Simulation summary

Pm-3m Ni3Ge(111) on Pnma Ca2Ge(100) was studied in r2SCAN+rVV10, where its shortest distance across equals 2.59 Å and its interface dipole equals 2.82 eV. Within r2SCAN+rVV10, Im-3m Ta(110) on R-3m CuGaO2(01-12) is found to have a shortest distance across of 2.04 Å and an interface dipole of 0.551 eV. cubic HfO2(111) covered by orthorhombic Zn2SnO4(101) [spinel (111)] was studied in r2SCAN+rVV10, where its shortest distance across equals 1.85 Å. Within r2SCAN+rVV10, cubic La2Hf2O7(110) covered by cubic Nb3Sn(110) is found to have a shortest distance across of 2.06 Å and an interface dipole of 1.19 eV. hexagonal AlN(10-10) covered by orthorhombic Ru5Si3(100) was studied in r2SCAN+rVV10, where its shortest distance across equals 1.76 Å and its interface dipole equals 0.264 eV. cubic CaO(100) covered by cubic MgAg(100) was studied in r2SCAN+rVV10, where its shortest distance across equals 2.13 Å and its interface dipole equals 3.04 eV. P-3m1 Ni2In3(01-11) on R-3m GaGeTe(0001) was studied in r2SCAN+rVV10, where its shortest distance across equals 2.58 Å and its interface dipole equals 0.31 eV. Within r2SCAN+rVV10, orthorhombic CaSc2O4(001) covered by tetragonal TaMoN(001) is found to have a shortest distance across of 2.10 Å and an interface dipole of 0.336 eV. trigonal Sm2O2S(0001) covered by orthorhombic AuSn4(001) was studied in r2SCAN+rVV10, where its shortest distance across equals 2.28 Å and its interface dipole equals 1.46 eV. Within r2SCAN+rVV10, tetragonal CdSiAs2(110) covered by tetragonal BAsO4(100) is found to have a shortest distance across of 1.62 Å. Within r2SCAN+rVV10, I4/m Hf5Te4(100) on R-3c Ga2O3(01-12) is found to have a shortest distance across of 2.05 Å and an interface dipole of -0.238 eV. Within r2SCAN+rVV10, cubic La2Hf2O7(110) covered by cubic TiW(110) [bcc (110)] is found to have a shortest distance across of 1.92 Å and an interface dipole of 1.83 eV.